Computed values

| Compound | Symmetry | Method | Unit cell volume (Z = 2) [Å³] |
|---|---|---|---|
| Zn3SSe2 | P3m1 | Stillinger-Weber (force field) | 261.3 |